FeNbTe3 (P21/m); PBE+D3(BJ); volume of the conventional unit cell: 238.2 Å³; number of atoms in the cell: 10; volume per atom: 23.82 Å³